Task: estimate the TM result for RbSbSn (#156).
Answer: volume of the conventional unit cell 113.6 Å³ and number of atoms in the cell 3

Task: estimate the r²SCAN result for O8Ti3Zr (#29).
Answer: cell volume 507.8 Å³ and number of atoms in the cell 48

Q: What does HISS give for Fe7Pd9 (#139) (remark: not the ground state)?
A: The unit cell volume is 475.4 Å³ and the number of formula units Z is 2.

Q: What does HSE give for KAg (Fm-3m)?
A: The unit cell volume (Z = 4) is 356.5 Å³.